MACE-MPA-0+D3(BJ) (machine-learned potential) predicts that α-plumbous oxide has a cell volume (4 atoms) of 83.71 Å³.

PBEsol gives Ir4Ni2Ge3 [Amm2, orthorhombic] a unit-cell volume of 241.8 Å³ and a number of formula units Z of 2.